Formula; Symmetry; Case; Theory; Remark; Result; expt.
Bi6As10O23; P1; -; DFT (r2SCAN); -; B0 23 GPa; -
CdCl2; P-3m1; -; r2SCAN+rVV10 shifted to the HSE06 gap; -; "refractive index at 589 nm (E ⊥ c) 1.89; RI at 589 nm (along c) 1.85"; CdCl2 (R-3m): refractive index = 1.714 (at 589 nm, least principal value)
SrV2O6 (101) (Pnma) on LaAlO3 (110) (Pm-3m); -; -; r2SCAN+rVV10; -; "work of separation W_sep 1.03 J m-2; minimum atom–atom distance between film and substrate 2.42 Å; interface dipole potential step ΔV -0.26 eV"; -
K2TlPdF6; C2/m; -; DFT (r2SCAN); -; "energy above the ground-state hull 73 meV atom⁻¹; energy of cohesion 3.54 eV atom⁻¹; mass per unit volume 4.73 g/cm^3; ΔEf with SOC -2.207 eV atom⁻¹"; -
YNiGe; Pnma; -; DFT (r2SCAN); -; "mass per unit volume 6.92 g/cm^3; signed distance to the hull of all other phases (positive above) -35 meV atom⁻¹; energy of cohesion 5.05 eV atom⁻¹; Fermi-level density of states 0.54 per eV per atom"; -
BiFe2InO6; R3; -; hybrid DFT (HSE06); -; "optical dielectric constant 5.89; refr. index 2.43; double refraction 0.135; sub-bandgap reflectance 0.173; electronic polarizability 17.6 Å³ per formula unit"; -
Ba3ZnNb2O9; P-3m1; -; DFT (r2SCAN); -; B0 148 GPa; -
RbPaNb2O8; P-3m1; -; DFT (r2SCAN); -; "principal EFG component Vzz at the Rb site -3.36 ×10²¹ V/m²; quadrupole asymmetry parameter for rubidium 0.00; magnitude of the Rb quadrupole coupling constant 10.8 MHz; position of the highest-frequency peak in the rubidium NQR spectrum 5.42 MHz; principal EFG component Vzz at the Pa site -23.9 ×10²¹ V/m²; quadrupole asymmetry parameter for protactinium 0.00"; -
La4N2Se3; C2/c; -; r2SCAN+rVV10; -; "phonon free energy at 50 K 34 meV atom⁻¹; phonon free energy at 100 K 29 meV atom⁻¹; phonon free energy at 200 K 9 meV atom⁻¹; phonon free energy at 298 K -21 meV atom⁻¹; phonon free energy at 600 K -157 meV atom⁻¹; phonon free energy at 1000 K -396 meV atom⁻¹"; -
Na2PdCl6; -; nanosheet; DFT (PBEsol); -; E_vac − E_VBM 7.7 eV; -
ThW2Si2C; P4/mmm; -; DFT (r2SCAN); -; ΔEf -0.4 eV atom⁻¹; -
InGe2Se; P3m1; -; HSE06+D3; -; ΔEf -0.3 eV atom⁻¹; -
Pd2Pt8Cu; C2/m; -; DFT (r2SCAN); -; "optical absorption per unit volume of a small spherical particle in water between 400 and 700 nm 12 μm²/μm³; optical absorption per unit volume of a small spherical particle in water between 700 and 1350 nm 2.1 μm²/μm³"; -
AgZnMn4Se8; F-43m; -; r2SCAN + SOC; -; "Ag orbital magnetic moment (spin quantization axis along a) 0.008 Bohr magnetons; Mn orbital magnetic moment (spin quantization axis along a) 0.016 Bohr magnetons"; -
ordered Ba2Sb0.5P0.5; P4/mmm; -; r2SCAN+rVV10; -; "5p-projected electron count per Ba site in the occupied bands 6.0; band center ε_5p − EF of occupied Ba states -14.62 eV; 5s-projected electron count per Sb site in the occupied bands 1.8; band center ε_5s − EF of occupied Sb states -9.02 eV; 5p-projected electron count per Sb site in the occupied bands 4.9; band center ε_5p − EF of occupied Sb states -2.27 eV"; -
LiZn2InS4; I-4; -; r2SCAN+rVV10; -; volume 21 A^3/atom; -
Pd6CuZn2; P42/mnm; -; DFT (r2SCAN); -; (ρλ)_max (worst transport axis) 39.9 ×10⁻¹⁶ Ω m²; -
CaMg3H4As4; P2; -; PBEsol+D3(BJ); -; lowest zone-center optical phonon frequency (negative if imaginary) 53.64 1/cm; -
Sr3CaSO3; Amm2; -; DFT (r2SCAN); -; "orientationally averaged effective hole mass (harmonic average) 0.825 mₑ; maximum zone-centre vibrational frequency of the computational cell 396.2 1/cm"; -
YGaBr; P-3m1; -; hybrid DFT (HSE06); -; computed band gap 0.0 eV; -
ThB2O5; C2/c; -; DFT (r2SCAN); -; "highest lattice vibrational frequency 1534 1/cm; highest zone-center longitudinal optical phonon frequency 1534 1/cm; arithmetic mean of the phonon frequencies 540 1/cm; ΘD from the first moment of the phonon DOS 1036 K; width of the largest phonon bandgap 166 1/cm; zero-point energy (ZPE) 100.4 meV atom⁻¹"; -
Li4Mg2HgTl; P-4m2; -; DFT (r2SCAN); -; "dip position in the reflection spectrum 580 nm; dip reflectivity R_dip 12 %"; -
monolayer GaSe on ZrSiSe; -; -; r2SCAN+rVV10; -; "work per unit area to rigidly separate the interface 0.244 J m-2; interfacial spacing 3.459 Å; work function Φ of the contact 4.961 eV; vacuum level with the sheet relative to that without it -0.035 eV"; -
Zr4GaC2; Cmcm; -; DFT (r2SCAN); -; "interband ε2 at 0.5 eV 36; interband ε2 at 0.75 eV 33; interband ε2 at 1 eV 23; interband ε2 at 1.25 eV 17; interband ε2 at 1.5 eV 14; interband ε2 at 2 eV 13"; -
CsSb2F7; C2/c; (11-1) facet, outermost layer F, subsurface F, from the bulk band edges; DFT (r2SCAN); -; E_vac − E_VBM 7.0 eV; -
RbAgMoS4; I-4; (100) facet; r2SCAN+rVV10; -; E_vac − E_VBM 5.9 eV; -
Tl3Mn2PaTe6; C2/m; -; r2SCAN+rVV10; -; "first-neighbor distance r(Mn–Te) 2.93 Å; first-neighbor distance r(Pa–Te) 3.00 Å; first-neighbor distance r(Tl–Te) 3.39 Å"; -
Sr3Cu4Si4; Immm; -; DFT (r2SCAN); -; "lightness in the CIE L*a*b* color space 74; redness (a*) -3; b* (CIELAB color) 11; C* value in CIELAB color space 11"; -
Mg5Pd5Sb; Pmm2; (113) facet; r2SCAN+rVV10; -; surface energy σ 1.2 J m-2; -
CuIn5S8; F-43m; (111) facet, outermost layer In, subsurface Cu and, on the other side, outermost layer In, subsurface 4 S; DFT (r2SCAN); -; "average surface energy 0.56 J m-2; mean direction-averaged surface stress (tensile positive) 0.0 N/m"; -
Li2ScCl5; Cmcm; -; hybrid DFT (HSE06); -; computed band gap 4.9 eV; -
ordered Cd0.5Zn0.5Te; Pmc21; +3% shear strain between [100] and [001]; DFT (PBEsol); doubtful; "⟨ε∞⟩ 8.773; zero-frequency electronic refractive index (directional average) 2.962"; -